Calculated properties

Compound  Space group  Method  Δa/a (%) per 1% ΔV/V  Δc/c (%) per 1% ΔV/V
O6Sc2W  P42/mnm  r2SCAN meta-GGA  0.38  0.23